Computed values

PBEsol+DMFT run on CaF2-type cobalt disilicide (CoSi2) finished: electronic heat capacity coefficient γ = 2.550 mJ/(mol K²); vs measured: Sommerfeld coefficient = 3.69 mJ/(mol K²) (low-temperature specific heat)
r2SCAN meta-GGA run on intermetallic Fe2CoAl8 (#12) finished: energy above hull = 102 meV/atom, cohesive energy = 4.08 eV/atom, states at Fermi level = 0.33 per eV per atom, unenhanced Sommerfeld coefficient = 8.5 mJ/(mol K²), density = 4.08 g/cm³